- ZrTiNi6 in P63/mmc: DFT-r2SCAN mass per unit volume 8.42 g/cm3, energy above the convex hull of competing phases 14 meV/atom, cohesive energy per atom 5.23 eV per atom, electronic density of states at the Fermi level N(E<sub>F</sub>) 0.17 per eV per atom
- MgPdBe4 in F-43m: r2SCAN+rVV10 mass per unit volume 4.50 g/cm3, energy above the convex hull of competing phases -21 meV/atom, cohesive energy per atom 3.96 eV per atom, electronic density of states at the Fermi level N(E<sub>F</sub>) 0.11 per eV per atom
- BaZn<sub>2</sub> in P6/mmm, No. 191: DFT-r2SCAN mass per unit volume 5.26 g/cm3, energy above the convex hull of competing phases 30 meV/atom, cohesive energy per atom 1.86 eV per atom, electronic density of states at the Fermi level N(E<sub>F</sub>) 0.69 per eV per atom
- Fe<sub>3</sub>V<sub>5</sub>O<sub>12</sub> in P1, No. 1: r2SCAN+U mass per unit volume 5.03 g/cm3, energy above the convex hull of competing phases 13 meV/atom
- NaRu<sub>2</sub>P<sub>2</sub> in I4/mmm, No. 139: r2SCAN+rVV10 mass per unit volume 6.24 g/cm3, cohesive energy per atom 5.01 eV per atom, electronic density of states at the Fermi level N(E<sub>F</sub>) 0.47 per eV per atom
- Ca<sub>3</sub>AsCl<sub>3</sub> in I4<sub>1</sub>32, No. 214: DFT-r2SCAN mass per unit volume 2.59 g/cm3, energy above the convex hull of competing phases 19 meV/atom, cohesive energy per atom 4.16 eV per atom
- Rb2Fe3O2(BO3)2 in C2: DFT-r2SCAN mass per unit volume 3.87 g/cm3, energy above the convex hull of competing phases 94 meV/atom, cohesive energy per atom 5.35 eV per atom
- CuI in P63/mmc: optB86b-vdW mass per unit volume 5.76 g/cm3 [experiment: CuI (F-43m): density 5.63 g/cm³ (298 K)]
- Ge<sub>3</sub>Te<sub>2</sub>Se in P3m1, No. 156: DFT-r2SCAN mass per unit volume 5.77 g/cm3, cohesive energy per atom 3.18 eV per atom
- LaPSeS3 in P21/c: r2SCAN+rVV10 mass per unit volume 3.79 g/cm3, cohesive energy per atom 4.53 eV per atom
- Co<sub>3</sub>Ga in Pm-3m, No. 221: DFT-r2SCAN mass per unit volume 8.83 g/cm3, energy above the convex hull of competing phases 104 meV/atom, cohesive energy per atom 4.25 eV per atom, electronic density of states at the Fermi level N(E<sub>F</sub>) 1.12 per eV per atom
- UTiO<sub>5</sub> in P2<sub>1</sub>, No. 4: r2SCAN+rVV10 mass per unit volume 6.54 g/cm3, cohesive energy per atom 6.79 eV per atom
- Ba<sub>2</sub>Eu<sub>2</sub>Sb<sub>2</sub>O in I4/mmm, No. 139: r2SCAN+rVV10 mass per unit volume 6.31 g/cm3, energy above the convex hull of competing phases -68 meV/atom, cohesive energy per atom 4.42 eV per atom, electronic density of states at the Fermi level N(E<sub>F</sub>) 0.10 per eV per atom
- zirconium monochloride (ZrCl) in P-3m1, No. 164: r2SCAN+rVV10 mass per unit volume 4.75 g/cm3, energy above the convex hull of competing phases 74 meV/atom, cohesive energy per atom 5.16 eV per atom, electronic density of states at the Fermi level N(E<sub>F</sub>) 0.40 per eV per atom
- O4OsV in I4_1md, tetragonal: DFT-r2SCAN mass per unit volume 8.28 g/cm3, energy above the convex hull of competing phases -16 meV/atom, cohesive energy per atom 5.89 eV per atom
- Ca<sub>2</sub>AcPtGe<sub>2</sub> in Pnma, No. 62: DFT-r2SCAN mass per unit volume 6.67 g/cm3, cohesive energy per atom 4.38 eV per atom, electronic density of states at the Fermi level N(E<sub>F</sub>) 0.383 per eV per atom
- SrCuBi in P6<sub>3</sub>/mmc, No. 194: DFT-PBE mass per unit volume 7.03 g/cm3, energy above the convex hull of competing phases 25 meV/atom, cohesive energy per atom 3.09 eV per atom, electronic density of states at the Fermi level N(E<sub>F</sub>) 0.04 per eV per atom
- W<sub>3</sub>AsTe<sub>5</sub> in R-3m, No. 166: r2SCAN+rVV10 mass per unit volume 9.49 g/cm3, energy above the convex hull of competing phases 39 meV/atom, cohesive energy per atom 4.60 eV per atom
- PbTh<sub>2</sub>O<sub>5</sub> in C2/m, No. 12: r2SCAN+rVV10 mass per unit volume 9.64 g/cm3, energy above the convex hull of competing phases 87 meV/atom, cohesive energy per atom 7.17 eV per atom
- potassium nickel phosphate (KNiPO<sub>4</sub>) in Pna2<sub>1</sub>, No. 33: r2SCAN+U mass per unit volume 3.26 g/cm3, energy above the convex hull of competing phases 28 meV/atom
- Mg<sub>4</sub>ZnPbBi<sub>2</sub> in R3m, No. 160: DFT-r2SCAN mass per unit volume 6.15 g/cm3, energy above the convex hull of competing phases 80 meV/atom, cohesive energy per atom 2.13 eV per atom, electronic density of states at the Fermi level N(E<sub>F</sub>) 0.04 per eV per atom
- Na<sub>2</sub>SrC in Fm-3m, No. 225: r2SCAN+rVV10 mass per unit volume 3.24 g/cm3, cohesive energy per atom 1.97 eV per atom
- K<sub>2</sub>NaYBi<sub>2</sub> in P-4m2, No. 115: r2SCAN+rVV10 mass per unit volume 4.53 g/cm3, energy above the convex hull of competing phases 24 meV/atom, cohesive energy per atom 2.78 eV per atom
- NiRhF<sub>7</sub> in P-1, No. 2: r2SCAN+U mass per unit volume 3.75 g/cm3